DFT results

C15H17BrO3S (P-1) by HSE06 → computed band gap 4.3 eV
ScSiS3 (P-31m, no. 162) by LDA → computed band gap 0.9 eV
PbGe3Se6 (Pm, no. 6), [100]–[010] shear strain: +6.75% by rev-vdW-DF2 (remark: doubtful: it relaxed to a cell whose proportions differ from the given one's by over 8%) → computed band gap 0.0 eV
DyMg3 (Fm-3m) by r²SCAN+rVV10 (remark: 4f levels left out) → computed band gap 0.0 eV
Ca2ZnRhO5 (Cmc21) by HSE06 → computed band gap 1.3 eV
La7YO12 (Pm), +1.6% biaxial strain in the (001) plane, other dimensions held by HSE06 → computed band gap 3.9 eV
CH3EuO7S (P43) by HSE06 → computed band gap 2.8 eV
Rb3YNp2Se6 (C2/m) by HSE06 → computed band gap 1.7 eV
Ru3V2Ge2 (R3m, no. 160) by TM → computed band gap 0.0 eV
CuSnCd2O4 (Imm2, no. 44) by r²SCAN+rVV10 → computed band gap 0.0 eV
K5CmO5 (C2/m) by HSE06 → computed band gap 1.6 eV
AmCl3 (P6_3/m, no. 176) by MS0 (remark: doubtful) → computed band gap 0.0 eV
Tl2LaNpS4 (P2/m) by HSE06 → computed band gap 1.9 eV
TaNb3As2P2 (Cm) by optB88-vdW → computed band gap 0.0 eV
Bi2Fe (Pnnm, no. 58) by r2SCAN → computed band gap 0.0 eV
ZnFeLa2C (P4/mmm, no. 123) by r2SCAN → computed band gap 0.0 eV
monoclinic InSe by HSE06+D3(BJ) → computed band gap 1.7 eV; vs expt.: InSe (γ, R3m): band gap 1.29 eV
OsCaSi (P4/nmm, no. 129) by HSE06 → computed band gap 0.0 eV
Ba2GdNpO6 (Fm-3m) by HSE06 → computed band gap 3.0 eV
SnBa2Ge (C2, no. 5) by r²SCAN+SOC → computed band gap 0.0 eV
Ti7Pd9Sb9 (P-4n2) by r2SCAN → computed band gap 0.0 eV
SnTe (P2_13, no. 198) by HSEsol → computed band gap 1.1 eV; vs expt.: SnTe (NaCl type, Fm-3m): band gap 0.3 eV
NiFeHfSi2 (I-4m2, no. 119), -0.8% uniaxial deformation along [001] by N12-SX → computed band gap 0.0 eV
Zn3Na2GeP4 (Cm, no. 8) by HSE06 → computed band gap 0.2 eV
moissanite-6H (SiC), starting from the P63mc structure by QSGW → computed band gap 3.3 eV; vs expt.: band gap 3.0 eV (6H, 300 K)
In6Mg2SrBa (C222, no. 21), under biaxial strain of -1.5% in the (001) plane by TM → computed band gap 0.0 eV
CF2O3S2 (P3_121, no. 152) by LDA → computed band gap 2.6 eV
PdCu2K2Se4 (C2/m, no. 12) by HSE06 → computed band gap 0.0 eV
PtMgSc (Pnma, no. 62) by r2SCAN → computed band gap 0.0 eV
TlInBi2S4 (R-3m), 1 + 1 superlattice by r²SCANh → computed band gap 0.6 eV
UNa2O4 (Pbam, no. 55) by HSE06 → computed band gap 3.8 eV
CaMnSi2O6 (C2/c) by GW (G0W0@r²SCAN) → computed band gap 5.4 eV